Computed values

With hybrid DFT (HSE06), we obtain for Ni2Ge2STe3 (R3m) a unit-cell volume (hexagonal axes) of 551.8 Å³, a number of formula units Z of 3 and a volume per atom of 22.99 Å³.
Calculations on Ga2SnTe (I-42d) with PET-MAD-S 1.6 (machine-learned potential) yield a unit-cell volume (Z = 4) of 482.6 Å³ and a volume per atom of 30.16 Å³.
Calculations on RaBa3Ce4As8 (R-3m) with r2SCAN+rVV10 yield a unit-cell volume (hexagonal axes) of 1490 Å³ and a number of formula units Z of 3.
With r2SCAN+rVV10, we obtain for Br$_{4}$SSnTl$_{4}$ (Pm) a unit-cell volume (10 atoms) of 315.0 Å³.
Calculations on Nb$_{2}$TaW$_{3}$ (Amm2) with PET-OMAD-S (machine-learned potential) yield a unit-cell volume (Z = 2) of 198.8 Å³.
Calculations on rock-salt OYb with DFT (PBE) (remark: doubtful) yield a unit-cell volume (8 atoms) of 111.8 Å³.
Calculations on AsNbO$_{10}$Sb$_{2}$ (Amm2) with DFT (LDA) yield a unit-cell volume of 423.3 Å³ and a number of atoms in the cell of 28.
With HSE06+D3, we obtain for defect-spinel Al$_{2}$S$_{3}$ a unit-cell volume (80 atoms) of 1425 Å³.
Calculations on Sn2GeSe3 (Cm) with PET-MAD-S 1.6 (machine-learned potential) yield a unit-cell volume of 320.7 Å³, a number of formula units Z of 2 and a volume per atom of 26.73 Å³.
Calculations on HgS$_{5}$Sn$_{4}$ (R$\bar{3}$m) with DFT (r2SCAN) yield a unit-cell volume (hexagonal axes, 30 atoms) of 714.1 Å³.
Calculations on ClF$_{2}$K (R$\bar{3}$m) with DFT (r2SCAN) yield a unit-cell volume (hexagonal axes) of 274.2 Å³, a number of formula units Z of 3 and a volume per atom of 22.85 Å³.
With Stillinger-Weber (force field), we obtain for HgSe (Pmmn) a unit-cell volume of 387.3 Å³, a number of atoms in the cell of 12 and a volume per atom of 32.27 Å³.
With DFT (PBEsol), we obtain for K$_{4}$S$_{4}$Th (C2/m) a unit-cell volume (18 atoms) of 581.8 Å³ and a volume per atom of 32.32 Å³.
With DFT (r2SCAN), we obtain for NaAuGe (Pnma) a unit-cell volume of 242.3 Å³, a number of atoms in the cell of 12 and a volume per atom of 20.19 Å³.
With DFT (PBEsol), we obtain for Cr$_{4}$FeNb$_{5}$ (P4/mmm) a unit-cell volume of 142.4 Å³ and a number of atoms in the cell of 10.
With DFT (r2SCAN), we obtain for NiO$_{2}$Rb (Cmcm) a unit-cell volume (16 atoms) of 309.0 Å³.
Calculations on CsCuHgTe$_{2}$ (I$\bar{4}$m2) with DFT (r2SCAN) yield a unit-cell volume (10 atoms) of 325.2 Å³.
With r2SCAN+rVV10, we obtain for Ba$_{2}$Se$_{4}$Si (P2$_{1}$/m) a unit-cell volume (14 atoms) of 420.7 Å³.
With DFT (r2SCAN), we obtain for CoNpPt (Imma) a unit-cell volume (Z = 4) of 208.9 Å³ and a volume per atom of 17.41 Å³.
Calculations on Sn$_{2}$SrTe$_{3}$ (P$\bar{3}$m1) with DFT (PBEsol) yield a unit-cell volume of 198.8 Å³ and a number of formula units Z of 1.
Calculations on Ge$_{2}$SiSn (P$\bar{4}$m2) with PET-MAD-S 1.6 (machine-learned potential) yield a unit-cell volume of 99.46 Å³ and a number of formula units Z of 1.
With LAK, we obtain for α-La$_{2}$S$_{3}$ a unit-cell volume (20 atoms) of 524.4 Å³ and a volume per atom of 26.22 Å³.
With hybrid DFT (HSE06), we obtain for OSr (P6$_{3}$/mmc) a unit-cell volume (12 atoms) of 204.4 Å³.
Calculations on Fe3AuN (Pm-3m) with DFT (PBE) yield a unit-cell volume of 58.35 Å³ and a number of atoms in the cell of 5.